Computed values

ordered In0.75Al0.25N [Cm, #8], oxygen-on-nitrogen substitution, 2a site at x = 0.43, y = 0, z = 0.1, in equilibrium with the competing phases the host would decompose into by r2SCAN with HSE06 band edges (remark: further charges may be stable) => defect formation energy ΔHD,q (q = +1, EF = EV) -1.24 eV
rhombohedral BiI3, selenium-on-iodine substitution, at the chemical potentials of the host's decomposition phases by r2SCAN+rVV10 with HSE06 band edges => defect formation energy ΔHD,q (q = +3, EF = EV) -0.07 eV, defect formation energy ΔHD,q (q = +2, EF = EV) 0.70 eV, defect formation energy ΔHD,q (q = +1, EF = EV) 1.11 eV, defect formation energy ΔHD,q (q = 0, EF = EV) 1.22 eV, defect formation energy ΔHD,q (q = -1, EF = EV) 2.24 eV
WMoS4 [P-3m1], Yb on W's site, in the growth that favours it most by r2SCAN+rVV10 with HSE06 band edges (remark: further charges may be stable) => defect formation energy ΔHD,q (q = 0, EF = EV) 3.98 eV, defect formation energy ΔHD,q (q = -1, EF = EV) 4.28 eV, defect formation energy ΔHD,q (q = -2, EF = EV) 5.11 eV